{"formula": "SnAg2MgTeSe3", "sg": "#8", "xc": "HSE06 hybrid DFT", "E_f [eV per atom]": -0.6}